Computed values

With r²SCAN+rVV10, we obtain for C24H20N6O2 (P-1) a hole mass (at 17° from [101]) of 39 m_e.
With r²SCAN+rVV10, we obtain for C16H17ClO (P-1) a hole mass (at 3° from a) of 2.5 m_e, a hole mass (at 10° from [01−1]) of 14 m_e and a hole mass (at 11° from [011]) of 41 m_e.
With r²SCAN, we obtain for RbZn(HSeO₃)₂Cl (No. 13) a hole mass (at 6° from a) of 3.1 m_e, a hole mass (along b) of 11 m_e and a hole mass (at 6° from the normal to the ab plane) of 15 m_e.
With r²SCAN+rVV10, we obtain for C12H6O4S4 (P21/c) a hole mass (along b) of 0.81 m_e, a hole mass (at 6° from the normal to the ab plane) of 1.1 m_e and a hole mass (at 6° from a) of 11 m_e.